Calculated properties

## ScIn5S4 in P2/m, #10
r2SCAN+rVV10 results
ΔHf: -0.87 eV atom⁻¹

## HfBe5 in P6/mmm, #191
r2SCAN meta-GGA results
incompressibility: 134 GPa

## Ca3Pt4Ga2 in C2/m, #12
r2SCAN meta-GGA results
Ca 3d PDOS at EF (states/eV/Ca atom): 0.21
Pt 5d PDOS at EF (states/eV/Pt atom): 0.21
Ga 4s PDOS at EF (states/eV/Ga atom): 0.076
Ga 4p PDOS at EF (states/eV/Ga atom): 0.66

## Ba7Al(BO3)6 in R-3
HSE06 hybrid DFT results
calculated energy gap for one spin direction: 6.40 eV

## ThCu5Sn in Pnma, #62
r2SCAN meta-GGA results
mean atomic volume: 15.8 Å^3/atom

## Ti2Pd in P4/nmm, #129
r2SCAN meta-GGA results
remark: doubtful
ωp ∥ c: 2.173 eV

## La2SnO5 in Pbam, #55, (010)-oriented surface, 9.7 Å thick film
r2SCAN meta-GGA results
surface electron affinity (EA): 1.61 eV

## Na5NiO2(CO3) in Pmm2
r2SCAN+U results
formation energy relative to the convex hull: 53 meV atom⁻¹
crystal density: 2.49 g/cm3

## Gd3RhAl3Ge2 in P-62m, #189
r2SCAN meta-GGA results
magnitude of the Ge quadrupole coupling constant: 50.3 MHz
highest zero-field quadrupole resonance frequency of the Ge nuclei: 8.38 MHz

## Tl2FeCrF6 in I4/mmm
r2SCAN+U results
dNN(Fe–F): 1.98 angstrom
dNN(Cr–F): 1.99 angstrom
dNN(Tl–F): 2.93 angstrom

## NaErSe2 in R-3m, at 600 K
r2SCAN meta-GGA results
median speed of the phonons responsible for heat conduction along the hardest heat-flow direction: 1.2 km s⁻¹
median lifetime of heat-carrying phonons along the direction of lowest thermal conductivity: 5.2 ps

## ordered ZnTe0.25S0.75 in Pmn21, #31
r2SCAN+rVV10 results
ΔHf: -0.83 eV atom⁻¹

## Sc5SiS4 in I4/m
r2SCAN meta-GGA results
elastic stiffness constant C11: 204 GPa
elastic stiffness constant C12: 51.7 GPa
elastic stiffness constant C13: 33.2 GPa
elastic stiffness constant C33: 237 GPa
elastic stiffness constant C44: 48.2 GPa
elastic stiffness constant C66: 63.0 GPa

## SrNiGa2 in Cmcm
r2SCAN meta-GGA results
unscreened Drude plasma energy: 4.38 eV
unscreened plasma energy (minimum over polarisation directions): 3.37 eV
lowest plasmon energy: 12.51 eV
−ε1/ε2 at 633 nm: 0.45
solar energy absorption of an opaque layer: 41 %
T_vis of a 10 nm film: 45 %

## Y3Ni4Ga4 in I-43m, #217
r2SCAN meta-GGA results
magnetic moment per atom: 0.14 Bohr magnetons per atom

## CsNdO2 in R-3m, at 8 GPa
HSE06 hybrid DFT results
magnetic moment per atom: 0.75 Bohr magnetons per atom